{"compound": "TiSn₂O₄", "space_group": "P4₂/mbc, tetragonal", "method": "r2SCAN", "ρ_calc [g/cm^3]": 5.38, "decomposition energy (negative if stable) [meV atom⁻¹]": 22, "cohesive energy Ec [eV/atom]": 5.43}
{"compound": "Ru₅Rh", "space_group": "P6̄2m, hexagonal", "method": "HSE06", "cell volume per atom [Å³/atom]": 13}